Task: estimate the r²SCAN+rVV10 result for ordered Hg0.2Cd0.8Te (R3m, no. 160).
Answer: E_form -0.44 eV atom⁻¹

Q: What does LDA+SOC give for tetragonal U3Si?
A: The density of states within about 0.4 eV of the Fermi energy is 2.171 states/eV per atom.

Task: estimate the DFT (r2SCAN) result for SmMg2H7 (P4_12_12, no. 92) (remark: signs depend on the cell's orientation).
Answer: electro-optic tensor element r41 0.69 pm/V

Task: estimate the r²SCAN with HSE06 band edges result for an oxygen self-interstitial in α-La2W2O9 (at the allowed chemical potentials that minimize its formation energy).
Answer: formation energy in the -2 charge state with the Fermi level at the valence band maximum 6.57 eV